First-principles data

DFT-PBE gives the (1 1 1) alpha-Li2O surface (8.0 Å film) a mean nearest-neighbor separation of 1.998 Å, an extent of the slab's atomic coordinates along the surface normal of 6.622 Å and a separation of the closest pair of atoms of 1.989 Å.
DFT-PBEsol predicts that the (11-20) surface of CdZn4Te5 (space group R3m) (6.5 Å film) has a mean nearest-neighbor separation of 2.612 Å, an extent of the slab's atomic coordinates along the surface normal of 5.072 Å and a separation of the closest pair of atoms of 2.577 Å.